Computed values

Compound & Symmetry & Functional & Result \\
\hline
CoRhBi3 & Cmmm & LDA & shear modulus 18 GPa; tensile modulus 50 GPa \\
SrHfV$_2$O$_8$ & C2/m, #12 & r²SCAN & shear modulus 32.8 GPa; tensile modulus 82.8 GPa; negative ratio of transverse to axial strain 0.26; D$_{calc}$ 4.48 g cm⁻³; modulus of hydrostatic compression 48.5 GPa; universal anisotropy index A^U 1.4 \\
RbSrBiO3 & P213 & r²SCAN & shear modulus 10 GPa; tensile modulus 26 GPa \\
iron phosphate & Pbca, #61 & r2SCAN+U & shear modulus 13 GPa; tensile modulus 24 GPa \\
Y$_4$P$_2$Te & R$\bar{3}$m, #166 & r2SCAN+rVV10 & shear modulus 39.3 GPa; tensile modulus 98.7 GPa; negative ratio of transverse to axial strain 0.26; D$_{calc}$ 4.86 g cm⁻³; modulus of hydrostatic compression 67.6 GPa; universal anisotropy index A^U 0.67 \\
Mo$_3$PtGaN & P2$_1$3, #198 & r²SCAN & shear modulus 113 GPa; tensile modulus 299 GPa; negative ratio of transverse to axial strain 0.32; D$_{calc}$ 11.8 g cm⁻³; modulus of hydrostatic compression 275 GPa; universal anisotropy index A^U 0.07 \\
ScZrRuZn & P4mm, #99 & r²SCAN & shear modulus 59.9 GPa; tensile modulus 154 GPa; negative ratio of transverse to axial strain 0.29; D$_{calc}$ 7.08 g cm⁻³; modulus of hydrostatic compression 119 GPa; universal anisotropy index A^U 0.16 \\
YIr$_2$P & I4$_1$/amd, #141 & r²SCAN & shear modulus 78 GPa; tensile modulus 208 GPa \\
Sc$_3$HfSn$_2$C$_2$ & P3m1, #156 & r²SCAN & shear modulus 77.0 GPa; tensile modulus 188 GPa; negative ratio of transverse to axial strain 0.22; D$_{calc}$ 6.64 g cm⁻³; modulus of hydrostatic compression 111 GPa; universal anisotropy index A^U 0.05 \\
TaNiIrZn & I$\bar{4}$m2, #119 & r²SCAN & shear modulus 79.8 GPa; tensile modulus 215 GPa; negative ratio of transverse to axial strain 0.35; D$_{calc}$ 14.9 g cm⁻³; modulus of hydrostatic compression 238 GPa; universal anisotropy index A^U 2.8 \\
Rh$_2$NiGa & P4/mmm, #123 & r²SCAN & shear modulus 94.8 GPa; tensile modulus 249 GPa; negative ratio of transverse to axial strain 0.31; D$_{calc}$ 10.7 g cm⁻³; modulus of hydrostatic compression 219 GPa; universal anisotropy index A^U 0.49 \\
Mn$_3$Cr$_2$O$_8$ & C2/m, #12 & r2SCAN+U & shear modulus 87.2 GPa; tensile modulus 216 GPa; negative ratio of transverse to axial strain 0.24; D$_{calc}$ 4.85 g cm⁻³; modulus of hydrostatic compression 128 GPa; universal anisotropy index A^U 0.40 \\